First-principles data

La5Sn2Se2 [Cmce] by r²SCAN+rVV10 → states at the Fermi level per eV per atom of its element (La 5d) 0.92, states at the Fermi level per eV per atom of its element (La 4f) 0.093, states at the Fermi level per eV per atom of its element (Sn 5s) 0.011, states at the Fermi level per eV per atom of its element (Sn 5p) 0.15, states at the Fermi level per eV per atom of its element (Se 4p) 0.053
Sc3NiRu2In3 [P-62m] by r2SCAN meta-GGA → states at the Fermi level per eV per atom of its element (Sc 3d) 0.83, states at the Fermi level per eV per atom of its element (Ni 3d) 0.53, states at the Fermi level per eV per atom of its element (Ru 4d) 0.83, states at the Fermi level per eV per atom of its element (In 5s) 0.046, states at the Fermi level per eV per atom of its element (In 5p) 0.64
LaNi2SnGe [P4/nmm] by r2SCAN meta-GGA → states at the Fermi level per eV per atom of its element (Ge 4p) 0.52
La2Mg3Ni2Ga [Cm] by r2SCAN meta-GGA → states at the Fermi level per eV per atom of its element (La 5d) 0.66, states at the Fermi level per eV per atom of its element (La 4f) 0.070, states at the Fermi level per eV per atom of its element (Ni 3d) 0.29, states at the Fermi level per eV per atom of its element (Ga 4s) 0.022, states at the Fermi level per eV per atom of its element (Ga 4p) 0.43
Ag2Zn5 [R-3m] by r2SCAN meta-GGA → states at the Fermi level per eV per atom of its element (Ag 4d) 0.026, states at the Fermi level per eV per atom of its element (Zn 3d) 0.004
KV5Te8 [C2/m] by r²SCAN+rVV10 → states at the Fermi level per eV per atom of its element (V 3d) 0.81, states at the Fermi level per eV per atom of its element (Te 5s) 0.006, states at the Fermi level per eV per atom of its element (Te 5p) 0.13
Y3VPt12 [P4/mmm] by r2SCAN meta-GGA → states at the Fermi level per eV per atom of its element (Y 4d) 0.16, states at the Fermi level per eV per atom of its element (V 3d) 1.52, states at the Fermi level per eV per atom of its element (Pt 5d) 0.66
Mg2NiCu [P4/mmm] by r2SCAN meta-GGA → states at the Fermi level per eV per atom of its element (Ni 3d) 0.47, states at the Fermi level per eV per atom of its element (Cu 3d) 0.063
Ru2GaP [P4/mmm] by r2SCAN meta-GGA → states at the Fermi level per eV per atom of its element (Ru 4d) 0.23, states at the Fermi level per eV per atom of its element (Ga 4s) 0.024, states at the Fermi level per eV per atom of its element (Ga 4p) 0.081, states at the Fermi level per eV per atom of its element (P 3p) 0.071
Ba4O3F [Pm-3m] by r2SCAN meta-GGA → states at the Fermi level per eV per atom of its element (Ba 5d) 0.44, states at the Fermi level per eV per atom of its element (O 2p) 0.020, states at the Fermi level per eV per atom of its element (F 2p) 0.009
Y3PtGa3Ge2 [P-62m] by r2SCAN meta-GGA → states at the Fermi level per eV per atom of its element (Y 4d) 0.53, states at the Fermi level per eV per atom of its element (Pt 5d) 0.32, states at the Fermi level per eV per atom of its element (Ga 4s) 0.090, states at the Fermi level per eV per atom of its element (Ga 4p) 0.23, states at the Fermi level per eV per atom of its element (Ge 4s) 0.061, states at the Fermi level per eV per atom of its element (Ge 4p) 0.12
Ba2LaZrO6 [C2/m] by r2SCAN meta-GGA → states at the Fermi level per eV per atom of its element (Ba 5d) 0.049, states at the Fermi level per eV per atom of its element (La 5d) 0.027, states at the Fermi level per eV per atom of its element (La 4f) 0.12, states at the Fermi level per eV per atom of its element (Zr 4d) 0.018, states at the Fermi level per eV per atom of its element (O 2p) 1.00
MgAu4 [Imma] by r2SCAN meta-GGA → states at the Fermi level per eV per atom of its element (Au 5d) 0.074
Ba2Au2Zn3 [C2/m] by r2SCAN meta-GGA → states at the Fermi level per eV per atom of its element (Ba 5d) 1.09, states at the Fermi level per eV per atom of its element (Au 5d) 0.074, states at the Fermi level per eV per atom of its element (Zn 3d) 0.006
Co4RhPt3 [C2/m] by r2SCAN meta-GGA → states at the Fermi level per eV per atom of its element (Co 3d) 0.66, states at the Fermi level per eV per atom of its element (Rh 4d) 0.84, states at the Fermi level per eV per atom of its element (Pt 5d) 0.44
Sc5TiGa6 [C2/m] by r2SCAN meta-GGA → states at the Fermi level per eV per atom of its element (Sc 3d) 0.64, states at the Fermi level per eV per atom of its element (Ti 3d) 0.82, states at the Fermi level per eV per atom of its element (Ga 4s) 0.027, states at the Fermi level per eV per atom of its element (Ga 4p) 0.20
Y2Pt6P [R-3m] by r2SCAN meta-GGA → states at the Fermi level per eV per atom of its element (Y 4d) 0.28, states at the Fermi level per eV per atom of its element (Pt 5d) 0.16, states at the Fermi level per eV per atom of its element (P 3p) 0.20
Mn3O(SeO3)3 [C2/m] by r²SCAN+U → states at the Fermi level per eV per atom of its element (Mn 3d) 0.13, states at the Fermi level per eV per atom of its element (Se 4p) 0.013, states at the Fermi level per eV per atom of its element (O 2p) 0.029
W2OsB2 [Pnnm] by r2SCAN meta-GGA → states at the Fermi level per eV per atom of its element (W 5d) 0.67, states at the Fermi level per eV per atom of its element (Os 5d) 0.74, states at the Fermi level per eV per atom of its element (B 2p) 0.095
PdCu14Ge [Amm2] by r2SCAN meta-GGA → states at the Fermi level per eV per atom of its element (Pd 4d) 0.26, states at the Fermi level per eV per atom of its element (Cu 3d) 0.11, states at the Fermi level per eV per atom of its element (Ge 4s) 0.054, states at the Fermi level per eV per atom of its element (Ge 4p) 0.53
BaLaPd2Zn2 [P-3m1] by r2SCAN meta-GGA → states at the Fermi level per eV per atom of its element (Ba 5d) 0.90, states at the Fermi level per eV per atom of its element (La 5d) 1.36, states at the Fermi level per eV per atom of its element (La 4f) 0.10, states at the Fermi level per eV per atom of its element (Pd 4d) 0.14, states at the Fermi level per eV per atom of its element (Zn 3d) 0.008
HfZr5 [Cmmm] by r2SCAN meta-GGA → states at the Fermi level per eV per atom of its element (Hf 5d) 1.08, states at the Fermi level per eV per atom of its element (Zr 4d) 1.24
Ag2Ni2PtO6 [C2/m] by r²SCAN+U → states at the Fermi level per eV per atom of its element (Ag 4d) 0.24, states at the Fermi level per eV per atom of its element (Ni 3d) 0.27, states at the Fermi level per eV per atom of its element (Pt 5d) 0.35, states at the Fermi level per eV per atom of its element (O 2p) 0.33
CaAu2In3 [Pmc21] by r2SCAN meta-GGA → states at the Fermi level per eV per atom of its element (Ca 3d) 0.25, states at the Fermi level per eV per atom of its element (Au 5d) 0.057, states at the Fermi level per eV per atom of its element (In 5s) 0.062, states at the Fermi level per eV per atom of its element (In 5p) 0.35
La8PdGe2 [C2/m] by r2SCAN meta-GGA → states at the Fermi level per eV per atom of its element (La 5d) 0.98, states at the Fermi level per eV per atom of its element (La 4f) 0.11, states at the Fermi level per eV per atom of its element (Pd 4d) 0.15, states at the Fermi level per eV per atom of its element (Ge 4s) 0.025, states at the Fermi level per eV per atom of its element (Ge 4p) 0.22
TiRhCuZn [I-4m2] by r2SCAN meta-GGA → states at the Fermi level per eV per atom of its element (Ti 3d) 0.57, states at the Fermi level per eV per atom of its element (Rh 4d) 0.17, states at the Fermi level per eV per atom of its element (Cu 3d) 0.11, states at the Fermi level per eV per atom of its element (Zn 3d) 0.007
Hf3Ni5 [Cmcm] by r2SCAN meta-GGA → states at the Fermi level per eV per atom of its element (Hf 5d) 0.82, states at the Fermi level per eV per atom of its element (Ni 3d) 0.30
MoPd4Pt3 [Pmmn] by r2SCAN meta-GGA → states at the Fermi level per eV per atom of its element (Mo 4d) 1.15, states at the Fermi level per eV per atom of its element (Pd 4d) 0.81, states at the Fermi level per eV per atom of its element (Pt 5d) 0.64
SrNi5Ge3 [Cmcm] by r2SCAN meta-GGA → states at the Fermi level per eV per atom of its element (Sr 4d) 0.30, states at the Fermi level per eV per atom of its element (Ni 3d) 0.52, states at the Fermi level per eV per atom of its element (Ge 4s) 0.035, states at the Fermi level per eV per atom of its element (Ge 4p) 0.34
Ti5Au2Si2 [Cmce] by r2SCAN meta-GGA → states at the Fermi level per eV per atom of its element (Ti 3d) 1.19, states at the Fermi level per eV per atom of its element (Au 5d) 0.15, states at the Fermi level per eV per atom of its element (Si 3p) 0.049
Au4GaSn2Sb [P2/m] by r2SCAN meta-GGA → states at the Fermi level per eV per atom of its element (Au 5d) 0.10, states at the Fermi level per eV per atom of its element (Ga 4s) 0.096, states at the Fermi level per eV per atom of its element (Ga 4p) 0.55, states at the Fermi level per eV per atom of its element (Sn 5s) 0.089, states at the Fermi level per eV per atom of its element (Sn 5p) 0.56, states at the Fermi level per eV per atom of its element (Sb 5s) 0.055
V4InGeC2 [P-6m2] by r2SCAN meta-GGA → states at the Fermi level per eV per atom of its element (V 3d) 0.91, states at the Fermi level per eV per atom of its element (In 5s) 0.007, states at the Fermi level per eV per atom of its element (In 5p) 0.11, states at the Fermi level per eV per atom of its element (Ge 4s) 0.009, states at the Fermi level per eV per atom of its element (Ge 4p) 0.21, states at the Fermi level per eV per atom of its element (C 2p) 0.050